Simulation summary

r2SCAN gives kotulskite (palladium monotelluride) a mean linear thermal expansivity at 100 K of 12.5 ppm/°C, a mean linear thermal expansivity at 200 K of 14.5 ppm/°C, a mean linear thermal expansivity at 300 K of 15.0 ppm/°C, a mean linear thermal expansivity at 400 K of 15.2 ppm/°C, a mean linear thermal expansivity at 500 K of 15.3 ppm/°C and a mean linear thermal expansivity at 700 K of 15.4 ppm/°C.

r2SCAN gives Heusler Ru2MnGa in Fm-3m a mean linear thermal expansivity at 1000 K of 10.3 ppm/°C and a mean linear thermal expansivity at 1300 K of 10.6 ppm/°C.

r2SCAN predicts that B27-titanium monoboride has a mean linear thermal expansivity at 100 K of 1.5 ppm/°C, a mean linear thermal expansivity at 200 K of 4.4 ppm/°C, a mean linear thermal expansivity at 300 K of 6.0 ppm/°C, a mean linear thermal expansivity at 400 K of 6.9 ppm/°C, a mean linear thermal expansivity at 500 K of 7.4 ppm/°C and a mean linear thermal expansivity at 700 K of 7.9 ppm/°C. Experimentally, it has a linear thermal expansion coefficient of 8.6 10⁻⁶/K.

r2SCAN+rVV10 gives SnS2 in R-3m a mean linear thermal expansivity at 100 K of 7.4 ppm/°C, a mean linear thermal expansivity at 200 K of 10.3 ppm/°C, a mean linear thermal expansivity at 300 K of 11.2 ppm/°C, a mean linear thermal expansivity at 400 K of 11.6 ppm/°C, a mean linear thermal expansivity at 500 K of 11.8 ppm/°C and a mean linear thermal expansivity at 700 K of 11.9 ppm/°C.

r2SCAN gives VTiN₂ in #123 a mean linear thermal expansivity at 1000 K of 8.3 ppm/°C and a mean linear thermal expansivity at 1300 K of 8.4 ppm/°C.

r2SCAN predicts that calcium cyanate in #161 has a mean linear thermal expansivity at 100 K of 8.5 ppm/°C, a mean linear thermal expansivity at 200 K of 12.3 ppm/°C, a mean linear thermal expansivity at 300 K of 13.6 ppm/°C, a mean linear thermal expansivity at 400 K of 14.3 ppm/°C and a mean linear thermal expansivity at 500 K of 14.8 ppm/°C.

r2SCAN+U predicts that spherocobaltite (cobaltous carbonate) has a mean linear thermal expansivity at 100 K of 4.4 ppm/°C, a mean linear thermal expansivity at 200 K of 8.6 ppm/°C, a mean linear thermal expansivity at 300 K of 10.2 ppm/°C, a mean linear thermal expansivity at 400 K of 11.0 ppm/°C, a mean linear thermal expansivity at 500 K of 11.5 ppm/°C and a mean linear thermal expansivity at 700 K of 12.0 ppm/°C.

r2SCAN predicts that Bi₂SrO₆ in #162 has a mean linear thermal expansivity at 200 K of 5.8 ppm/°C, a mean linear thermal expansivity at 300 K of 7.1 ppm/°C, a mean linear thermal expansivity at 400 K of 7.7 ppm/°C, a mean linear thermal expansivity at 500 K of 8.1 ppm/°C, a mean linear thermal expansivity at 700 K of 8.4 ppm/°C and a mean linear thermal expansivity at 1000 K of 8.6 ppm/°C.

r2SCAN gives Ta₂SrBaO₇ in #71 a mean linear thermal expansivity at 100 K of 5.5 ppm/°C, a mean linear thermal expansivity at 200 K of 8.0 ppm/°C, a mean linear thermal expansivity at 300 K of 9.1 ppm/°C, a mean linear thermal expansivity at 400 K of 9.7 ppm/°C, a mean linear thermal expansivity at 500 K of 10.0 ppm/°C and a mean linear thermal expansivity at 700 K of 10.3 ppm/°C.

r2SCAN predicts that chalcopyrite SnBeAs₂ has a mean linear thermal expansivity at 100 K of 2.3 ppm/°C, a mean linear thermal expansivity at 200 K of 5.1 ppm/°C, a mean linear thermal expansivity at 300 K of 6.4 ppm/°C, a mean linear thermal expansivity at 400 K of 7.1 ppm/°C, a mean linear thermal expansivity at 500 K of 7.4 ppm/°C and a mean linear thermal expansivity at 700 K of 7.8 ppm/°C.